Calculated properties

NbNO in I41md was studied in PBEsol, where its cell volume (12 atoms) equals 155.9 Å³ and its volume per atom equals 12.99 Å³.
AlNb₂C MAX phase in P6₃/mmc, hexagonal was studied in PBE, where its cell volume (Z = 2) equals 117.2 Å³.
Within r2SCAN+rVV10, Ga2TeS in P-6m2 is found to have a cell volume of 207.0 Å³ and a number of formula units Z of 2.
PdC6N4H8Cl2 in P-1 was studied in r2SCAN+rVV10, where its cell volume (21 atoms) equals 228.7 Å³.
ZrI3 in Pmmn was studied in LDA, where its cell volume (16 atoms) equals 555.0 Å³.
carborundum in P3̄m1, trigonal was studied in r2SCAN-L, where its cell volume equals 85.14 Å³ and its number of atoms in the cell equals 8.
PdB in I4₁/amd, tetragonal was studied in r2SCAN, where its cell volume equals 169.1 Å³ and its number of formula units Z equals 8.
Hg2Zn2SeTe3 in P3m1 was studied in PBEsol, where its cell volume equals 238.1 Å³ and its number of formula units Z equals 1.
AlNb₂ in P6₃/mmc, hexagonal was studied in TPSS, where its cell volume (Z = 2) equals 102.5 Å³.
Within r2SCAN+rVV10, CaCrCl6 in R-3 is found to have a cell volume (hexagonal axes) of 559.1 Å³, a number of formula units Z of 3 and a volume per atom of 23.30 Å³.
TaZrSi in I4/mmm, tetragonal was studied in r2SCAN, where its cell volume equals 217.7 Å³ and its number of formula units Z equals 4.
InPt₂Li in I4/mmm, tetragonal was studied in r2SCAN, where its cell volume (Z = 2) equals 123.8 Å³ and its volume per atom equals 15.47 Å³.
Within PBEsol, CdHgMgSe₃ in P3m1, trigonal is found to have a cell volume (12 atoms) of 333.6 Å³.
BiLa₄Sb in Cmcm, orthorhombic was studied in SevenNet-l3i5 (machine-learned potential), where its cell volume (24 atoms) equals 810.6 Å³.
Within r2SCAN+rVV10, CuPS in Pnma, orthorhombic is found to have a cell volume of 205.2 Å³, a number of atoms in the cell of 12 and a volume per atom of 17.10 Å³.
Within MACE-MPA-0 (machine-learned potential), dicalcium stannate in Pbam, orthorhombic is found to have a cell volume of 189.1 Å³ and a number of formula units Z of 2.